## triclinic BaCaPd<sub>2</sub>O<sub>5</sub> (space group P-1)
the learned potential PET-MAD, at its own relaxed structure and not DFT's results
mean atomic volume of the MLFF-optimized structure: 15.59 A^3/atom
ML-potential energy of formation for structures optimised with the same potential: -1.724 eV atom⁻¹
ML-potential decomposition energy (negative if stable, all structures relaxed with the same potential): 87 meV/atom

## orthorhombic Ta<sub>2</sub>Ge (space group Pnma)
the learned potential PET-MAD, at its own relaxed structure and not DFT's results
mean atomic volume of the MLFF-optimized structure: 16.79 A^3/atom
ML-potential energy of formation for structures optimised with the same potential: -0.372 eV atom⁻¹
ML-potential decomposition energy (negative if stable, all structures relaxed with the same potential): 11 meV/atom